Simulation summary

* As5B2Ga2In in Imm2: DFT-PBEsol unit-cell volume (20 atoms) 389.0 Å³
* AuF6Zn in R-3: DFT-r2SCAN unit-cell volume (hexagonal axes) 310.1 Å³, number of formula units Z 3, volume per atom 12.92 Å³
* F2SSn2 in I4/mmm: r2SCAN+rVV10 unit-cell volume (10 atoms) 180.2 Å³, volume per atom 18.02 Å³
* As2Se5 in Fdd2: DFT-PBEsol unit-cell volume (Z = 8) 1643 Å³
* α′-B2CaH8: DFT-HSE06 unit-cell volume (Z = 4) 452.8 Å³, volume per atom 10.29 Å³
* SeTeW in P-3m1: DFT (LDA) unit-cell volume 129.6 Å³, number of atoms in the cell 6
* C40 Ge2V in P6_422: DFT-r2SCAN unit-cell volume (Z = 3) 129.7 Å³, volume per atom 14.41 Å³
* CoGaRuZr in F-43m: DFT (LDA) unit-cell volume 221.9 Å³, number of atoms in the cell 16
* Rh2PtCu3 in Amm2: SOGGA11 unit-cell volume (Z = 2) 163.5 Å³, volume per atom 13.62 Å³
* TiIrO4 in Cmmm: DFT (LDA) unit-cell volume (Z = 2) 123.5 Å³
* AsBi3Te6 in R3m: DFT-r2SCAN unit-cell volume (hexagonal axes) 1038 Å³, number of atoms in the cell 30, volume per atom 34.61 Å³
* AlF4Rb in P4/mbm: PET-MAD-S 1.6 (machine-learned potential) unit-cell volume 164.6 Å³, number of formula units Z 2
* Ba2Cu3NdO6 in P4/mmm: r2SCAN+U unit-cell volume 181.0 Å³, number of formula units Z 1, volume per atom 15.08 Å³
* TaFe2As3 in I4/mmm: r2SCAN+rVV10 unit-cell volume (24 atoms) 398.2 Å³, volume per atom 16.59 Å³
* Li2NbO6Ta in C2/m: DFT-PBE unit-cell volume (40 atoms) 502.0 Å³
* CaCl2I2Rb2 in I4/mmm: DFT-HSE06 unit-cell volume 549.9 Å³, number of atoms in the cell 14
* Ag10AuPt in Fmmm: DFT-r2SCAN unit-cell volume (48 atoms) 819.2 Å³, volume per atom 17.07 Å³
* B2 YAu in Pm-3m: PET-OMATPES (a learned potential that was trained on r2SCAN), at its own relaxed structure and not DFT's unit-cell volume (Z = 1) 46.06 Å³
* In2O3 in C2/m: DFT-r2SCAN unit-cell volume (30 atoms) 369.5 Å³
* CN4V2Zr3 in P3m1: DFT-PBEsol unit-cell volume 107.4 Å³, number of formula units Z 1
* HfWPt4 in Pmmm: DFT-PBEsol unit-cell volume 94.04 Å³, number of atoms in the cell 6
* AsKSe2 in C2/c: r2SCAN+rVV10 unit-cell volume 495.2 Å³, number of formula units Z 4, volume per atom 30.95 Å³
* Cu2Al in P-3m1: EAM (force field) unit-cell volume (Z = 2) 68.74 Å³, volume per atom 11.46 Å³
* F6HfMn in R-3: DFT-HSE06 (remark: doubtful) unit-cell volume (hexagonal axes) 420.2 Å³, number of atoms in the cell 24, volume per atom 17.51 Å³
* Sn2Ge3SSe4 in R3m: vdW-DF2 (remark: doubtful: it relaxed to a cell whose proportions differ from the given one's by over 8%) unit-cell volume (hexagonal axes) 877.5 Å³, number of formula units Z 3
* AlNb2B6 in P6/mmm: HSEsol unit-cell volume (9 atoms) 78.66 Å³
* 21R-ZnS in R3m: DFT-PBE unit-cell volume (hexagonal axes) 848.2 Å³, number of formula units Z 21, volume per atom 20.20 Å³
* Cd2MgS3 in Immm: r2SCAN+rVV10 unit-cell volume (Z = 2) 231.5 Å³
* N3NbTa2 in P-62m: TPSS unit-cell volume 139.5 Å³, number of atoms in the cell 12
* Rb2CuTlF6 in Fm-3m: MACE-MPA-0 (machine-learned potential) unit-cell volume (40 atoms) 701.1 Å³
* N6Nb5V in P-6: DFT-r2SCAN unit-cell volume (12 atoms) 133.1 Å³
* CdZnSe2 in R3m: PET-OMAD-S (machine-learned potential) unit-cell volume (hexagonal axes) 302.3 Å³, number of formula units Z 3